Simulation summary

At the DFT-r2SCAN level, tetragonal Ge3Ir4La2P [No. 115] shows a formation energy relative to the convex hull of 2 meV per atom, an E_coh of 6.08 eV/atom, an electronic density of states at the Fermi level N(E_F) of 0.36 per eV per atom, an unenhanced Sommerfeld coefficient γ of 8.4 mJ/(mol K²), a crystallographic density D_x of 11.72 g/cm³ and a SOC-corrected formation energy of -0.925 eV/atom.

At the DFT-r2SCAN level, orthorhombic MgNTi3 [No. 63] shows a formation energy relative to the convex hull of 108 meV per atom, an E_coh of 4.88 eV/atom, an electronic density of states at the Fermi level N(E_F) of 0.58 per eV per atom, an unenhanced Sommerfeld coefficient γ of 6.80 mJ/(mol K²) and a crystallographic density D_x of 4.01 g/cm³.

At the DFT-r2SCAN level, cubic InMgY2 [No. 225] shows a formation energy relative to the convex hull of 0.0 meV per atom, an E_coh of 3.51 eV/atom, an electronic density of states at the Fermi level N(E_F) of 0.65 per eV per atom, an unenhanced Sommerfeld coefficient γ of 6.08 mJ/(mol K²) and a crystallographic density D_x of 4.95 g/cm³.

At the DFT-r2SCAN level, tetragonal Ba2Bi2O5 [No. 123] shows a formation energy relative to the convex hull of 94 meV per atom, an E_coh of 4.54 eV/atom, an electronic density of states at the Fermi level N(E_F) of 0.05 per eV per atom, an unenhanced Sommerfeld coefficient γ of 1.08 mJ/(mol K²), a crystallographic density D_x of 7.90 g/cm³ and a SOC-corrected formation energy of -1.905 eV/atom.